Crystal & Space group & Functional & Plasma frequency [eV] & Rms Fermi velocity [×10⁵ m/s] & Resistivity times mean free path [×10⁻¹⁶ Ω m²] & Lowest plasma frequency [eV] & Highest plasma frequency [eV] & Resistivity times mean free path along best axis [×10⁻¹⁶ Ω m²] \\
\hline
yttrium cobalt germanide (Y$_3$Co$_2$Ge$_7$) & Cmmm & r2SCAN & 3.80 & 4.50 & 16.3 & 2.29 & 4.53 & 11.8 \\